DFT results

With WC, we obtain for Nb10ReNi (I4/mmm) a D(E) averaged from about 0.4 eV below to about 0.4 eV above E$_F$ of 0.979 states/eV per atom. Calculations on Y2RhIr3Si4 (P-4m2) with r2SCAN meta-GGA yield an absorptive part of the interband relative permittivity at 0.5 eV of 45, an absorptive part of the interband relative permittivity at 0.75 eV of 34, an absorptive part of the interband relative permittivity at 1 eV of 44, an absorptive part of the interband relative permittivity at 1.25 eV of 33, an absorptive part of the interband relative permittivity at 1.5 eV of 21 and an absorptive part of the interband relative permittivity at 2 eV of 15. Calculations on Ba2CaBiO6 (Fm-3m) with r2SCAN meta-GGA yield a σ$_{abs}$/V for a small spherical nanoparticle in water at λ = 400–700 nm of 0.19 μm²/μm³ and a σ$_{abs}$/V for a small spherical nanoparticle in water at λ = 700–1350 nm of 4.7 μm²/μm³. With r2SCAN meta-GGA, we obtain for Au$_8$Ag$_2$Cr (P$\bar{1}$) a Cr 3d electron count per atom (filled states) of 5.0, an E$_F$-referenced center of mass of the occupied Cr 3d partial DOS of -1.61 eV, an Ag 4d electron count per atom (filled states) of 9.9, an E$_F$-referenced center of mass of the occupied Ag 4d partial DOS of -4.66 eV, an Au 5d electron count per atom (filled states) of 9.8 and an E$_F$-referenced center of mass of the occupied Au 5d partial DOS of -4.41 eV. Calculations on NbAlBaO$_5$ (C2/c) with r2SCAN meta-GGA yield an average volume per atom of 14.1 A^3/atom. Calculations on NpLiRbS$_3$ (Cmcm) with r2SCAN+rVV10 yield a Rb 4p electron count per atom (filled states) of 6.0, a centroid of the occupied Rb 4p PDOS (E$_{VBM}$ = 0) of -10.19 eV, a Np 6d electron count per atom (filled states) of 2.4, a Np 5f electron count per atom (filled states) of 3.9, a centroid of the occupied Np 5f PDOS (E$_{VBM}$ = 0) of -0.69 eV and a S 3p electron count per atom (filled states) of 4.7. Calculations on the Cd$_{Ti}$ defect in corundum-type titanium sesquioxide (R$\bar{3}$c) (1 out of 16) with r2SCAN meta-GGA yield a unit-cell edge length a of 5.122 Å, a length of lattice vector c of 13.82 Å, a mean distance between the dopant and its 6 nearest neighbours of 2.246 Å and a volume change per atom of 1.489 %. With r2SCAN+rVV10, we obtain for Cd$_2$Rb$_2$Te$_2$S (C2/m) an energy above hull (E$_{hull}$) of 3 meV/atom, an E$_{coh}$ per atom of 2.74 eV atom⁻¹, a density of 4.71 g/cc and a formation enthalpy with spin-orbit coupling of -0.964 eV atom⁻¹. With DFT (PBEsol), we obtain for Ga5Al2P3Sb4 (R3m) (+3% biaxial strain in the (0001) plane) a computed energy band gap of 0.00 eV. Calculations on C2/m HgCdO$_2$(11$\bar{1}$) with a P6$_3$mc MgTe(11$\bar{2}$0) overlayer with r2SCAN+rVV10 with HSE06 band edges yield a valence band offset ΔE$_v$ (positive if lower in the substrate) of 1.13 eV and a conduction band offset ΔE$_c$ (positive if lower in the substrate) of 2.39 eV. With r2SCAN with HSE06 band edges, we obtain for the Mg$_{Sc}$ defect in ScY$_5$N$_6$ (C2/m) a trap level E$_t$ − E$_v$ (0/-) of 0.00 eV and a trap depth E$_c$ − E$_t$ (0/-) of 1.07 eV. Calculations on MgHg2Cd2Te5 (I-4m2) with HSE06 + spin-orbit coupling yield an electrical conductivity per relaxation time σ/τ of the undoped material at 600 K of 0.0016 ×10¹⁸ per Ω m s and an electrical conductivity per relaxation time σ/τ of the undoped material at 900 K of 0.035 ×10¹⁸ per Ω m s. With derived from AFQMC on cohesion (with the RPA's size correction), we obtain for GaCd$_2$CuTe$_4$ (I$\bar{4}$2m) a cohesive energy gain due to electron correlation of 1.33 eV atom⁻¹. With DFT (PBEsol), we obtain for the neutral He$_{i}$ defect in CoCu$_2$Ba$_2$O$_2$S$_2$ (I4/mmm) (36 atoms/cell) a D(E) averaged from about 0.4 eV below to about 0.4 eV above E$_F$ of 0.382 states/eV per atom and a largest on-site spin moment of 2.122 μB. Calculations on mobile holes (h⁺) in tetragonal thallium monosulfide (I4/mcm) with HSE06 + spin-orbit coupling yield a Seebeck coefficient α for a doping density of 1e+18/cm³ at 900 K of 529 μV/K, a Seebeck coefficient α for a doping density of 1e+19/cm³ at 900 K of 356 μV/K and a Seebeck coefficient α for a doping density of 1e+20/cm³ at 900 K of 171 μV/K. With r2SCAN meta-GGA, we obtain for MnCuO$_2$ (P$\bar{1}$) (+2% (001) biaxial strain, out-of-plane dimension fixed) a m$_e$* of 1.07 m₀.